| Crystal | Symmetry | Theory | Result |
|---|---|---|---|
| cubic aluminum monophosphide | - | rSCAN | unit cell volume 163.8 Å³; number of formula units Z 4; volume per atom 20.48 Å³ |
| FeNi4Zn3 | P4/mmm | r²SCAN | unit cell volume 92.32 Å³; number of formula units Z 1 |
| CsK2Al3Bi3H3 | R3 | SevenNet-l3i5 (machine-learned potential) | unit cell volume (hexagonal axes, 36 atoms) 1036 Å³; volume per atom 28.77 Å³ |
| Mg2Zn3Al | R-3m | PET-OMAD-S (machine-learned potential) | unit cell volume (hexagonal axes, Z = 3) 297.3 Å³ |
| Ga4GeSe4 | I-4 | r2SCANh | unit cell volume (Z = 2) 440.1 Å³ |
| Cu2Co2In3Sn | Pmm2 | MACE-MPA-0 (machine-learned potential) | unit cell volume 139.8 Å³; number of atoms in the cell 8; volume per atom 17.48 Å³ |
| Sc3TiPd4 | I4/mmm | r²SCAN | unit cell volume 277.6 Å³; number of formula units Z 2 |
| cubic double perovskite Ba2YBiO6 | - | CHGNet 0.3.0 (machine-learned potential) | unit cell volume (40 atoms) 664.1 Å³; volume per atom 16.60 Å³ |
| Se2PtS6 | C2/m | r2SCAN+D3(BJ) | unit cell volume 372.9 Å³; number of atoms in the cell 18 |
| Ta7Mo | P4/mmm | PET-OMAD-S (machine-learned potential) | unit cell volume (8 atoms) 138.5 Å³ |
| W2RhC | P6_3/mmc | GGA-PBEsol | unit cell volume 102.6 Å³; number of formula units Z 2 |
| Lu4PbC2Sb | Pmma | r2SCAN+rVV10 | unit cell volume 325.0 Å³; number of formula units Z 2 |
| MnFeCo3Ni3 | R-3m | PET-OMat-S (machine-learned potential) | unit cell volume (hexagonal axes, Z = 3) 266.1 Å³ |
| Sc8MnAl2 | Immm | r²SCAN | unit cell volume (22 atoms) 478.7 Å³ |
| HgZn2STe2 | P3m1 | GGA-PBEsol | unit cell volume (Z = 1) 161.5 Å³ |
| GaSbTa2O8 | P2 | MACE-MPA-0 (machine-learned potential) | unit cell volume (12 atoms) 148.3 Å³; volume per atom 12.36 Å³ |
| HfTa2C3 | I4/mmm | SevenNet-l3i5 (machine-learned potential) | unit cell volume (12 atoms) 140.0 Å³ |
| BeZn3S4 | P3m1 | GGA-PBEsol | unit cell volume (8 atoms) 143.9 Å³ |
| VGe2Sb | R3m | PET-OMat-S (machine-learned potential) | unit cell volume (hexagonal axes) 242.4 Å³; number of formula units Z 3; volume per atom 20.20 Å³ |
| HfGeZr2S8 | P-42m | GGA-PBE | unit cell volume 239.9 Å³; number of formula units Z 1 |
| Ga4AlNAs4 | R3m | GGA-PBE | unit cell volume (hexagonal axes) 649.1 Å³; number of formula units Z 3 |
| copper(II) orthophosphate | P2_1/c | r²SCAN | unit cell volume (Z = 2) 274.3 Å³ |
| KPbAsF6 | P3 | r2SCAN+rVV10 | unit cell volume 138.7 Å³; number of atoms in the cell 9; volume per atom 15.41 Å³ |
| LaRh4Ge2 | P4_2/mnm | GGA-PBEsol | unit cell volume (Z = 2) 230.3 Å³ |
| MgSc3FeCo | I4/mmm | GGA-PBEsol | unit cell volume (Z = 4) 415.4 Å³; volume per atom 17.31 Å³ |
| Rb2PtC2 | P-3m1 | CHGNet 0.3.0+D3(BJ) (machine-learned potential) | unit cell volume 126.8 Å³; number of formula units Z 1 |
| ZrMnFe | Imma | GGA-PBEsol | unit cell volume 165.4 Å³; number of formula units Z 4 |
| MgPb2SSe2 | P3m1 | GGA-PBEsol | unit cell volume 148.5 Å³; number of atoms in the cell 6 |
| BeZn3Se4 | R3m | r2SCAN+rVV10 | unit cell volume (hexagonal axes) 506.5 Å³; number of atoms in the cell 24 |
| NiAs-type nickel bismuthide | P6_3/mmc | r²SCAN | unit cell volume (Z = 2) 76.99 Å³ |
| Lu2CN2O2 | P-3m1 | r²SCAN | unit cell volume 91.60 Å³; number of formula units Z 1; volume per atom 13.09 Å³ |
| SnSi7 | R3 | r²SCAN | unit cell volume (hexagonal axes) 474.1 Å³; number of formula units Z 3 |